Simulation summary

formula	space group	theory	remark	result
Ga2AlN3	I-4m2	SevenNet-l3i5 (machine-learned potential)	-	unit-cell volume 136.3 Å³; number of atoms in the cell 12
Rh4Sn3Pb5	P-43m	LAK	-	unit-cell volume (12 atoms) 298.4 Å³; volume per atom 24.86 Å³
TaTi3Au2	Amm2	PBEsol	-	unit-cell volume 199.6 Å³; number of atoms in the cell 12
Ta2WRu	Fm-3m	r2SCAN	-	unit-cell volume 260.4 Å³; number of atoms in the cell 16; volume per atom 16.28 Å³
HfW2C3	P-3m1	AM05	-	unit-cell volume 64.26 Å³; number of atoms in the cell 6
SrMg5P4	P-3m1	optB88-vdW	-	unit-cell volume 217.1 Å³; number of atoms in the cell 10
Al7N2P3As2	Imm2	GFN1-xTB (tight binding)	-	unit-cell volume 517.1 Å³; number of atoms in the cell 28; volume per atom 18.47 Å³
AuAsO4	C2/c	r2SCAN	-	unit-cell volume (24 atoms) 369.4 Å³; volume per atom 15.39 Å³
Cu3Zr2Zn	P-3m1	PBEsol	-	unit-cell volume (Z = 1) 92.56 Å³
Ti3Fe4Ga	P4/mmm	PBEsol	-	unit-cell volume (8 atoms) 97.07 Å³
FePd (iron palladium)	R-3m	PBE	-	unit-cell volume (hexagonal axes) 83.37 Å³; number of formula units Z 3; volume per atom 13.90 Å³
ordered Cd0.5Zn0.5Te	P-4m2	PBEsol	-	unit-cell volume (4 atoms) 123.0 Å³
LaAu4Ga3	P4/mmm	r2SCAN	-	unit-cell volume (8 atoms) 161.0 Å³; volume per atom 20.13 Å³
MgMn3Te4	P-43m	PET-OMat-S (machine-learned potential)	not the ground state	unit-cell volume 263.6 Å³; number of formula units Z 1
Mg2Bi3As	C2	PBEsol	-	unit-cell volume 353.7 Å³; number of formula units Z 2
SrPbWMoO8	I-4	PBEsol	-	unit-cell volume 350.1 Å³; number of atoms in the cell 24
ZnAu2Al	P63/mmc	HISS+SOC	-	unit-cell volume 135.4 Å³; number of atoms in the cell 8; volume per atom 16.93 Å³
Cs4Pb2CoMnF12	C2	r2SCAN	-	unit-cell volume (Z = 8) 3032 Å³
ordered ZnSn0.5Si0.5O3	R3	MACE-MPA-0 (machine-learned potential)	-	unit-cell volume (hexagonal axes) 319.2 Å³; number of atoms in the cell 30
Ir2NiCuAl4	Cmmm	PET-OMat-S (machine-learned potential)	-	unit-cell volume 211.4 Å³; number of formula units Z 2
ordered In0.4Al0.6P0.4Sb0.6	R3m	PBEsol	-	unit-cell volume (hexagonal axes, 30 atoms) 827.3 Å³
Ca3RhBi3	Cmce	r2SCAN	-	unit-cell volume 1710 Å³; number of formula units Z 8; volume per atom 30.53 Å³
Ge3AsP2	C2/m	r2SCAN+rVV10	-	unit-cell volume (Z = 4) 532.1 Å³
Fe3Ni3AsP2	Pm	MACE-MPA-0 (machine-learned potential)	-	unit-cell volume 102.9 Å³; number of formula units Z 1
ordered W0.75Mo0.25	R-3m	PBE	-	unit-cell volume (hexagonal axes, 12 atoms) 192.4 Å³
Ag2InGa2Sn3	C222	r2SCAN+SOC	-	unit-cell volume (16 atoms) 355.2 Å³; volume per atom 22.20 Å³
AsB3O6	C2	LDA	-	unit-cell volume 205.5 Å³; number of formula units Z 2
InGaAl2As2Sb2	Pm	PBE	-	unit-cell volume 226.9 Å³; number of atoms in the cell 8
Ca2SeS	P6_3/mmc	r2SCAN+rVV10	-	unit-cell volume 195.4 Å³; number of formula units Z 2; volume per atom 24.42 Å³
α-niobyl phosphate	-	r2SCAN	-	unit-cell volume (Z = 2) 169.1 Å³
LaYNb2O8	C2	MACE-MPA-0 (machine-learned potential)	-	unit-cell volume (24 atoms) 326.0 Å³
Nb3V2N5	Amm2	PET-OMat-S (machine-learned potential)	-	unit-cell volume (Z = 2) 203.1 Å³